Simulation summary

compound	symmetry	case	observed	theory	result
orthorhombic barium mercury antimonide Ba2HgSb2	Cmc21	-	-	r²SCAN	calculated density 6.23 g/cm^3; E_coh 2.95 eV/atom
hexagonal indium niobium carbide InNbC2	P63mc	-	-	GLLB-SC	m_e* 0.47 m_0
cubic intermetallic Mo3Ag	Pm-3n	-	-	PBE	density of states within about 0.2 eV of the Fermi energy 0.782 states/eV per atom
PtTl2	I4/mcm	-	-	the RPA on formation and cohesion (on PBEsol's orbitals)	compound formation energy from RPA total energies -0.09 eV/atom
trigonal rubidium hafnium bromide Rb2HfBr6	P-3m1	-	-	r²SCAN+rVV10	calculated density 4.70 g/cm^3; formation energy with respect to competing phases 17 meV per atom; E_coh 3.76 eV/atom
rhombohedral ordered Na0.5Li0.5LuTe2	R-3m	-	-	r²SCAN+rVV10	volume 28.7 Å3/atom
rhombohedral barium tin telluride Ba3Sn2Te2	R-3m	-	-	vdW-DF3-opt2	enthalpy of formation -1.32 eV/atom
orthorhombic BaGeSe3	Cmc21	-	-	HSE06	theoretical band gap 1.93 eV
orthorhombic ordered Sn0.5Ge0.5Cl2	Amm2	-	-	r²SCAN+rVV10	magnetization M 0.00 Bohr magnetons per atom
tetragonal barium manganese germanide BaMnGe	P4/nmm	-	-	r²SCAN	enthalpy of formation -0.54 eV/atom
cubic intermetallic LiRuIn2	Fm-3m	-	-	PET-OMAD-S (machine-learned potential)	enthalpy of formation -0.17 eV/atom
triclinic trizinc bis(orthophosphate)	P-1	-	Zn3(PO4)2 (phase not stated): formation enthalpy = -2.306 eV/atom (298 K)	PBEsol	enthalpy of formation -1.97 eV/atom
stibiocolumbite (NbSbO4)	-	-	-	r²SCAN with independent particles and HSE06's gap, at 589 nm	birefringence Δn at 589 nm for a photon energy below the direct gap 0.044; refractive index at 589 nm (for photon energies below the direct gap) 2.41
2H-silicon carbide	P63mc	+4.5% equibiaxial strain in (10-10)	-	Tersoff (force field)	strain energy 65.31 meV per atom; average in-plane stress (tensile positive) 20.85 GPa
GeSiC2	R3m	+1.6% biaxial strain in the (0001) plane	-	GFN1-xTB (tight binding)	volume 12.5 Å3/atom
rhombohedral TlI3Cl6	R-3	-	-	r²SCAN	calculated density 3.30 g/cm^3; formation energy with respect to competing phases 42 meV per atom; E_coh 1.80 eV/atom